DFT results

Crystal  Symmetry  Method  Magnitude of the O quadrupole coupling constant [MHz]  O NQR frequency ν$_{NQR}$ (highest line) [MHz]
HfYSbO$_{6}$  P$\bar{3}$1c  r²SCAN  4.60  1.34